Computed values

Q: What does DFT-r2SCAN give for CaAgIn2 (space group Cmcm) (remark: metallic, and in good metals electrons carry most of the heat)?
A: The bulk-to-shear modulus ratio is 1.74, the longitudinal sound velocity vL is 3.87 km/s, the transverse speed of sound is 2.21 km/s, the mean sound speed is 2.45 km/s, the θ_Debye is 253 K and the minimum lattice contribution to the thermal conductivity is 0.55 W/(m·K).

Q: What does DFT-r2SCAN give for Ti6N (space group P-31m)?
A: The mean atoms-in-molecules (AIM) basin volume for Ti is 16.0 Å^3 and the mean atoms-in-molecules (AIM) basin volume for N is 11.4 Å^3.

Q: What does DFT-r2SCAN give for Sc2MgGaC (space group P4/mmm) (remark: metallic, and in good metals electrons carry most of the heat)?
A: The bulk-to-shear modulus ratio is 1.36, the longitudinal sound velocity vL is 7.09 km/s, the transverse speed of sound is 4.32 km/s, the mean sound speed is 4.77 km/s, the θ_Debye is 549 K and the minimum lattice contribution to the thermal conductivity is 1.3 W/(m·K).

Q: What does DFT-r2SCAN give for ScNi4Al (space group F-43m)?
A: The volume per atom is 13 Å^3/atom.

Q: What does HSE06+D3 give for Sc2CF2 (space group P-3m1)?
A: The a-axis length is 3.281 Å and the lattice parameter c is 6.767 Å.

Task: estimate the DFT-r2SCAN result for Cu3TeS3Cl (space group R3m).
Answer: vibrational contribution to the free energy at 50 K 30 meV per atom, vibrational contribution to the free energy at 100 K 25 meV per atom, vibrational contribution to the free energy at 200 K 4 meV per atom, vibrational contribution to the free energy at 298 K -29 meV per atom, vibrational contribution to the free energy at 600 K -171 meV per atom and vibrational contribution to the free energy at 1000 K -418 meV per atom

Task: estimate the DFT-r2SCAN result for TbCOB (Ca4TbO(BO3)3) (space group Cm).
Answer: energy offset between the first and second valence bands 0.15 eV

Q: What does MS-B86bl give for AuLi4 (space group I4/mmm)?
A: The E_form is -0.3 eV atom⁻¹.